DFT results

When triclinic BaCuP$_2$O$_7$ (P$\bar{1}$) is calculated with r2SCAN shifted to the HSE06 gap, the static index of refraction (electronic only) is 1.67, the electronic dielectric constant is 2.80, the n(589 nm) is 1.69, the optical anisotropy Δn in the long-wavelength limit is 0.097, the Δn at 589 nm is 0.113 and the ν$_d$ is 51.
When cubic double perovskite cesium silver indium bromide is calculated with r2SCAN+rVV10 shifted to the HSE06 gap, the static index of refraction (electronic only) is 2.02, the electronic dielectric constant is 4.06, the n(589 nm) is 2.16, the direct absorption edge (α = 1 μm⁻¹) is 2.24 eV, the calculated onset–gap separation (E$_{onset}$ − E$_{gap}$) is 0.96 eV and the direct absorption edge (α = 10 μm⁻¹) is 3.27 eV.
We ran r2SCAN+U shifted to the HSE06 gap on rhombohedral Ra$_2$MnB$_6$O$_{12}$ (R$\bar{3}$) and found that its static index of refraction (electronic only) is 1.69, its electronic dielectric constant is 2.87, its n(589 nm) is 1.71, its optical anisotropy Δn in the long-wavelength limit is 0.080, its Δn at 589 nm is 0.083 and its ν$_d$ is 65.
We ran r2SCAN+rVV10 shifted to the HSE06 gap on cubic Cs$_6$CdBr$_8$ (Fm$\bar{3}$m) and found that its static index of refraction (electronic only) is 1.63, its electronic dielectric constant is 2.65, its n(589 nm) is 1.65, its ν$_d$ is 33, its direct absorption edge (α = 1 μm⁻¹) is 4.62 eV and its calculated onset–gap separation (E$_{onset}$ − E$_{gap}$) is 0.11 eV.
As measured, ZnSe (F-43m) has a refractive index of 2.62. As measured, ZnSe (cubic, F-43m) has an electronic permittivity of 5.9. When 4H-zinc selenide (P6$_3$mc) is calculated with r2SCAN shifted to the HSE06 gap, the static index of refraction (electronic only) is 2.45, the electronic dielectric constant is 6.02, the n(589 nm) is 2.62, the optical anisotropy Δn in the long-wavelength limit is 0.008, the Δn at 589 nm is 0.006 and the direct absorption edge (α = 1 μm⁻¹) is 2.48 eV.
We ran r2SCAN shifted to the HSE06 gap + SOC on monoclinic LiSbAt$_4$ (C2/m) and found that its static index of refraction (electronic only) is 3.35, its electronic dielectric constant is 11.2, its n(589 nm) is 3.63, its optical anisotropy Δn in the long-wavelength limit is 0.410, its Δn at 589 nm is 0.955 and its direct absorption edge (α = 1 μm⁻¹) is 0.92 eV.
We ran r2SCAN+U shifted to the HSE06 gap on rhombohedral PbNi(SeO$_4$)$_2$ (R$\bar{3}$) and found that its static index of refraction (electronic only) is 1.96, its electronic dielectric constant is 3.83, its n(589 nm) is 2.00, its optical anisotropy Δn in the long-wavelength limit is 0.062, its Δn at 589 nm is 0.067 and its ν$_d$ is 36.
We ran r2SCAN+rVV10 shifted to the HSE06 gap on monoclinic AgAuCl$_2$ (C2/m) and found that its static index of refraction (electronic only) is 2.14, its electronic dielectric constant is 4.59, its n(589 nm) is 2.21, its optical anisotropy Δn in the long-wavelength limit is 0.213, its Δn at 589 nm is 0.231 and its ν$_d$ is 21.
We ran r2SCAN+rVV10 shifted to the HSE06 gap on trigonal SrInSnH (P3m1) and found that its static index of refraction (electronic only) is 3.69, its electronic dielectric constant is 13.6, its n(589 nm) is 4.86, its optical anisotropy Δn in the long-wavelength limit is 0.603, its Δn at 589 nm is 0.798 and its direct absorption edge (α = 1 μm⁻¹) is 1.26 eV.
We ran r2SCAN+rVV10 shifted to the HSE06 gap on dimer-phase cesium antimony iodide and found that its static index of refraction (electronic only) is 2.31, its electronic dielectric constant is 5.33, its n(589 nm) is 2.57, its optical anisotropy Δn in the long-wavelength limit is 0.018, its Δn at 589 nm is 0.019 and its direct absorption edge (α = 1 μm⁻¹) is 2.46 eV.
When monoclinic KCaPSe$_4$ (P2$_1$/m) is calculated with r2SCAN+rVV10 shifted to the HSE06 gap, the static index of refraction (electronic only) is 2.25, the electronic dielectric constant is 5.07, the n(589 nm) is 2.38, the optical anisotropy Δn in the long-wavelength limit is 0.088, the Δn at 589 nm is 0.119 and the direct absorption edge (α = 1 μm⁻¹) is 2.92 eV.
When monoclinic CCPS (P2$_1$/c) is calculated with r2SCAN+rVV10 shifted to the HSE06 gap, the static index of refraction (electronic only) is 2.67, the electronic dielectric constant is 7.13, the n(589 nm) is 2.96, the optical anisotropy Δn in the long-wavelength limit is 0.438, the Δn at 589 nm is 0.585 and the direct absorption edge (α = 1 μm⁻¹) is 2.37 eV.
When RaBAsO5 (P3121) is calculated with r2SCAN shifted to the HSE06 gap, the static index of refraction (electronic only) is 1.70, the electronic dielectric constant is 2.91, the n(589 nm) is 1.72, the optical anisotropy Δn in the long-wavelength limit is 0.020, the Δn at 589 nm is 0.020 and the ν$_d$ is 64.
We ran r2SCAN+rVV10 shifted to the HSE06 gap on monoclinic BaBiBSe$_4$ (C2/m) and found that its static index of refraction (electronic only) is 2.75, its electronic dielectric constant is 7.54, its n(589 nm) is 3.15, its optical anisotropy Δn in the long-wavelength limit is 0.508, its Δn at 589 nm is 0.926 and its direct absorption edge (α = 1 μm⁻¹) is 2.39 eV.
When rhombohedral Mg$_2$P$_2$Se$_6$ (R$\bar{3}$) is calculated with r2SCAN+rVV10 shifted to the HSE06 gap, the static index of refraction (electronic only) is 2.52, the electronic dielectric constant is 6.36, the n(589 nm) is 2.68, the optical anisotropy Δn in the long-wavelength limit is 0.343, the Δn at 589 nm is 0.414 and the ν$_d$ is 12.
When triclinic C$_8$H$_2$O$_3$Br$_2$ (P$\bar{1}$) is calculated with r2SCAN+rVV10 shifted to the HSE06 gap, the static index of refraction (electronic only) is 1.90, the electronic dielectric constant is 3.62, the n(589 nm) is 1.99, the optical anisotropy Δn in the long-wavelength limit is 0.560, the Δn at 589 nm is 0.665 and the ν$_d$ is 13.